Computed values

According to PBEsol+DMFT at 600 K with a fixed double counting, cubic Co21Ga2B6 in Fm-3m has a spectral weight on magnetic ions normalised to the total at the poorer edge of the DMFT energy gap, assigned 0 if there is no gap or a broad band sets it of 0.00 % and a DMFT average long-lived local moment per Co atom of 0.42 μB.
At the PET-OMat-S (machine-learned potential) level, hexagonal Cr4NiGaC2 in P-6m2 (+0.75% uniaxial strain parallel to [11-20]) shows a volume of 10.7 A^3/atom.
According to r²SCAN with the coupling to phonons, Zr2Ni6Cu in C2/m has a Sommerfeld coefficient γ (r2SCAN, SOC-corrected where applicable) of 18.12 mJ/(mol K²).
At the r2SCAN level, cubic boron arsenide shows a highest infrared-active longitudinal optical mode frequency of 700 cm-1. When it is measured, the zone-centre LO phonon is 714 cm⁻¹ (zinc blende, Raman scattering).
According to r2SCAN, Zn2Ga8Al in C2/m (remark: elastically unstable) has an elastic stiffness constant C11 of 101 GPa, an elastic stiffness constant C12 of 42.5 GPa, an elastic stiffness constant C13 of 53.6 GPa, an elastic stiffness constant C22 of 73.4 GPa, an elastic stiffness constant C23 of 43.1 GPa and an elastic stiffness constant C33 of 86.4 GPa.
At the r2SCAN level, orthorhombic Ho2NiSn6 in Cmmm shows a modulus of rigidity of 45.2 GPa, a modulus of elasticity of 112 GPa, a ν of 0.24, a theoretical density of 8.51 g/cm3, a K of 70.1 GPa and a universal elastic anisotropy (A_U) of 0.21.
At the r²SCAN with HSE06 band edges level, substitutional carbon in diamond cubic silicon (growth conditions giving the lowest defect formation energy) shows a formation energy (charge 0, Fermi level at VBM) of 2.21 eV and a formation energy (charge -1, Fermi level at VBM) of 3.94 eV.
At the r2SCAN level, tetragonal CrPd4PtP in P4/mmm shows a magnetic moment of 0.51 μ_B/atom.
At the r2SCAN level, monoclinic YRh2In2 in P21/m shows a CIE L* of 76, an a* of 1, a colour coordinate b* of 5 and a CIE 1976 a,b chroma of 5.
According to r2SCAN, the (001) surface plane of monoclinic Mo2As3 in C2/m (top layer MoAs, then As) has a surface energy γ of 1.48 J/m2.
According to HSE06, rhombohedral Ce3Nd4PmN8 in R-3m (remark: 4f levels left out) has a calculated band gap of 0.00 eV.
According to r²SCAN+rVV10, orthorhombic Ca5GeSb2 in Pnma has a size of the Sb NMR quadrupolar coupling C_Q of 62.6 MHz and a Sb NQR frequency ν_NQR (highest line) of 17.5 MHz.
At the r2SCAN level, triclinic AgPdF6 in P-1 shows a convex hull distance ΔE_hull of 5 meV per atom, a cohesive energy of 2.94 eV/atom and a theoretical density of 5.14 g/cm3.
At the r2SCAN level, hexagonal Ca2NiGa3 in P63/mmc shows a resistivity–mean free path product along the worst axis of 23.9 ×10⁻¹⁶ Ω m².
At the r2SCAN level, the crystalline V3YN4/a-ZrO2 interface (remark: a learned potential made the glass; this method failed its lab check) shows a metal gate effective work function of 3.670 eV.
At the r2SCAN level, silicon dissolved at low concentration in delta-titanium mononitride (remark: it replaces Ti; with a chemical potential of -2.86 eV for the replaced atom) shows a solution energy relative to the elemental solute of 1.00 eV.